crystal & symmetry & system & theory & result \\
\hline
β-Zn2P2O7 & C2/m & holes & r2SCAN+SOC & maximum PF/τ at 300 K 6.6 ×10¹⁰ W/(m K² s); maximum PF/τ at 600 K 16 ×10¹⁰ W/(m K² s); maximum PF/τ at 900 K 23 ×10¹⁰ W/(m K² s) \\
KAg$_{11}$V$_{4}$O$_{16}$ & Pbca & - & DFT-LDA & theoretical band gap E$_{g}$ 0.75 eV \\